r²SCAN predicts that LaAu2Ga2Sn (space group P-3m1) has an EFG V<sub>zz</sub> (La) of 1.93 ×10²¹ V/m², an asymmetry parameter η of the La EFG tensor of 0.00, a magnitude of the La quadrupole coupling constant of 9.61 MHz, a highest La NQR frequency of 2.06 MHz, an EFG V<sub>zz</sub> (Ga) of 7.55 ×10²¹ V/m² and an asymmetry parameter η of the Ga EFG tensor of 0.00.